* NaCaIrH6 in P4/nmm, tetragonal, +1.6% biaxial strain in the (001) plane: HSE06+BSE index of refraction at 589 nm (excitons included) 2.120
* BaHBrCl in Pm, monoclinic, at 4 GPa: HSE06+BSE index of refraction at 589 nm (excitons included) 2.003
* K2NiF4-type calcium orthogermanate, -1.5% biaxial strain in the (001) plane: HSE06+BSE index of refraction at 589 nm (excitons included) 2.014
* AlSbO3 in R3m: HSE06+BSE index of refraction at 589 nm (excitons included) 2.407
* Be4Si3CN8 in C2, monoclinic: HSE06+BSE index of refraction at 589 nm (excitons included) 2.177
* Rb3RhH6 in Fm-3m, at 6 GPa: HSE06+BSE index of refraction at 589 nm (excitons included) 2.060